DFT results

Compound & Space group & Method & Bare plasma frequency ω$_{pl}$ [eV] & Fermi-surface rms average of v$_{F}$ [×10⁵ m/s] & Electrical resistivity times electron MFP [×10⁻¹⁶ Ω m²] & Minimum plasma frequency [eV] & Largest intraband plasma frequency [eV] & Product of resistivity and electron mean free path along the most favourable axis [×10⁻¹⁶ Ω m²] \\
\hline
intermetallic Ca$_{3}$Mg$_{2}$Au$_{3}$ & P6$_{3}$/mcm & r²SCAN & 3.88 & 4.94 & 18.2 & 3.65 & 4.00 & 17.8 \\
scandium niobium cobalt silicide Sc$_{2}$NbCo$_{5}$Si$_{2}$ & P4/mbm & r²SCAN & 2.55 & 3.15 & 25.6 & 1.71 & 3.71 & 13.3 \\
intermetallic Mn$_{2}$FeRh$_{9}$ & P4/mmm & r²SCAN & 4.26 & 3.22 & 9.61 & 3.41 & 4.63 & 8.33 \\
NbVRhPt & Pmmm & r²SCAN & 4.36 & 4.14 & 11.6 & 4.13 & 4.65 & 9.60 \\